{"formula": "CCOC (Ca2CuO2Cl2)", "sg": "No. 139", "xc": "HSE06 hybrid DFT", "unit-cell volume [Å³]": 233.0, "number of atoms in the cell": 14}